| Formula | Symmetry | Theory | Average distance from Te to its 2 nearest neighbors [Å] |
|---|---|---|---|
| In2AlGaTe2Se2 | P1 | HSE06 hybrid DFT | 2.630 |